Within r2SCAN, H4MnO2Br2 (space group C2/m) (remark: not the ground state) is found to have a total magnetic moment of 5.00 μB per formula unit.

Within r2SCAN+rVV10, Zn3Bi (space group Cmcm) is found to have a total magnetic moment of 0.00 μB per formula unit.